[r²SCAN] Ni2IrCu [Pmm2]: energy above the convex hull = 68 meV atom⁻¹, energy of cohesion = 5.02 eV per atom, D(E_F) = 1.01 per eV per atom, bare electronic specific heat coefficient γ = 9.56 mJ/(mol K²), mass density = 13.1 g/cm3, ΔE_f with SOC = 0.046 eV per atom
[r²SCAN+U] AgCu3Pd4O12 [Im-3]: energy above the convex hull = 87 meV atom⁻¹, D(E_F) = 0.39 per eV per atom, bare electronic specific heat coefficient γ = 18.2 mJ/(mol K²), mass density = 7.38 g/cm3
[r²SCAN, quasi-harmonic to first order, at constant pressure, with the electrons' part, if any] fergusonite GdTaO4 [C2/c]: C_P (r²SCAN, T = 300 K) = 116.4 J/(mol K)
[r²SCAN] BaAu4Sn [C2/m]: energy above the convex hull = 59 meV atom⁻¹, energy of cohesion = 3.62 eV per atom, D(E_F) = 0.39 per eV per atom, bare electronic specific heat coefficient γ = 5.52 mJ/(mol K²), mass density = 11.96 g/cm3, ΔE_f with SOC = -0.454 eV per atom
[PBEsol+DMFT] Ta4MoIr3 [I4/mmm]: linear specific heat coefficient γ = 16.080 mJ/(mol K²)
[r²SCAN] Ti3Cu2Ga [P4/mmm]: energy above the convex hull = 72 meV atom⁻¹, energy of cohesion = 4.34 eV per atom, D(E_F) = 0.60 per eV per atom, bare electronic specific heat coefficient γ = 8.46 mJ/(mol K²), mass density = 6.41 g/cm3
[r²SCAN] V4AgGaC2 [P-6m2]: energy above the convex hull = 76 meV atom⁻¹, energy of cohesion = 5.38 eV per atom, D(E_F) = 0.50 per eV per atom, bare electronic specific heat coefficient γ = 9.52 mJ/(mol K²), mass density = 6.93 g/cm3
[r²SCAN] BaCaF2 [R-3m]: energy above the convex hull = 65 meV atom⁻¹, energy of cohesion = 4.59 eV per atom, D(E_F) = 0.14 per eV per atom, bare electronic specific heat coefficient γ = 1.28 mJ/(mol K²), mass density = 3.40 g/cm3